Ti3NbRu4 (space group Pmmm) by optPBE-vdW -> formation energy per atom -0.63 eV/atom
cubic TiMnRhSi (space group F-43m) by DFT-LDA -> computed smallest valence-to-conduction band gap at the same k-point 0.377 eV